We ran r2SCAN+U shifted to the HSE06 gap on Mn4CaO8 (No. 12) and found that its zero-frequency electronic refractive index is 2.08, its high-frequency dielectric constant is 4.31, its n(589 nm) is 2.16, its long-wavelength birefringence is 0.325, its birefringence at a wavelength of 589 nm is 0.371 and its Abbe number (νd) is 17.